Simulation summary

* K2ZrAs2O6 (R-3m): DFT (r2SCAN) magnetic moment 0.00 μB/atom
* LiBC (P$\bar{6}$m2): DFT (LDA) magnetic moment 0.00 μB/atom
* CaMgNiAl$_{3}$ intermetallic (Cmcm): DFT (r2SCAN) magnetic moment 0.00 μB/atom
* Nb$_{6}$HgIn intermetallic (I4/mmm): DFT (r2SCAN) magnetic moment 0.00 μB/atom
* NiICl (I4/m): r2SCAN+rVV10 magnetic moment 0.00 μB/atom
* indium titanium nitride (In$_{2}$Ti$_{5}$N$_{4}$) (R$\bar{3}$m): DFT (r2SCAN) magnetic moment 0.00 μB/atom
* LaBO3 (Pnma): r2SCAN+rVV10 magnetic moment 0.00 μB/atom
* LuRh$_{6}$SiP$_{3}$ (P$\bar{6}$m2): DFT (r2SCAN) magnetic moment 0.00 μB/atom
* Li$_{3}$SbS$_{4}$ (Pban): r2SCAN+rVV10 magnetic moment 0.00 μB/atom
* TlFe2Se2 (Cmcm): DFT (r2SCAN) (remark: the magnetic order is undecided) magnetic moment 0.00 μB/atom
* lithium rhodium boride (LiRh$_{6}$B$_{4}$) (P$\bar{6}$m2): DFT (r2SCAN) magnetic moment 0.00 μB/atom
* BaPd2Sn2 (P4/nmm): DFT (r2SCAN) magnetic moment 0.00 μB/atom
* beta-Co, spins ferromagnetic: WC magnetic moment 1.61 μB/atom [expt.: Co (fcc, Fm-3m): saturation moment per atom = 1.7 μB (approximate value)]
* low clinoenstatite MgSiO$_{3}$: r2SCAN0 magnetic moment 0.00 μB/atom
* AsP (C2/m): r2SCAN+rVV10 magnetic moment 0.00 μB/atom
* sodium niobium oxide (NaNbO$_{2}$) (P$\bar{6}$m2): r2SCAN+rVV10 magnetic moment 0.00 μB/atom
* CrB$_{2}$O$_{4}$ (P2$_{1}$/c): r2SCAN+U magnetic moment 0.00 μB/atom
* calcium lutetium oxide (CaLu$_{2}$O$_{4}$) (Cmcm): DFT-PBEsol magnetic moment 0.00 μB/atom
* Fe2Mo3O12 (R32): r2SCAN+U magnetic moment 0.00 μB/atom
* TaNSe (P3m1): r2SCAN+rVV10 magnetic moment 0.00 μB/atom
* Li2AuCl3 (R-3m): r2SCAN+D4 magnetic moment 0.00 μB/atom
* NiSiSe (P2$_{1}$3): DFT (r2SCAN) magnetic moment 0.00 μB/atom
* TiFeSi (Pnma): DFT (r2SCAN) magnetic moment 0.66 μB/atom
* gallium oxide (GaO) (Imm2): r2SCAN+rVV10 magnetic moment 0.00 μB/atom
* Hf$_{2}$Ni$_{2}$IrPt$_{3}$ intermetallic (Cmmm): DFT (r2SCAN) magnetic moment 0.06 μB/atom
* TmPtTl intermetallic (P$\bar{6}$2m): DFT-PBE (remark: 4f moments left out) magnetic moment 0.00 μB/atom
* K$_{2}$Na$_{3}$(CN$_{2}$)$_{2}$(N$_{3}$) (C2/m): DFT (r2SCAN) magnetic moment 0.00 μB/atom
* NbO$_{2}$I (Ama2): r2SCAN+rVV10 magnetic moment 0.00 μB/atom
* rutile MgF$_{2}$: DFT-PBEsol magnetic moment 0.00 μB/atom
* Ti$_{2}$ZnN MAX phase: DFT (r2SCAN) magnetic moment 0.00 μB/atom
* CaAl2 (Imma): DFT (r2SCAN) magnetic moment 0.00 μB/atom
* barium mercury oxide (BaHgO$_{2}$) (P2$_{1}$2$_{1}$2): DFT-PBEsol magnetic moment 0.00 μB/atom